TlLuTe2 (R-3m) by r²SCAN+rVV10 → cell volume (hexagonal axes, 12 atoms) 398.3 Å³
PdNi5Al6 (C2/m) by vdW-DF → cell volume (24 atoms) 311.6 Å³
Ba2HfZrO6 (Fm-3m) by r²SCAN → cell volume 588.8 Å³, number of atoms in the cell 40, volume per atom 14.72 Å³
KGeSb (R3m) by r²SCAN+rVV10 → cell volume (hexagonal axes) 283.6 Å³, number of atoms in the cell 9, volume per atom 31.51 Å³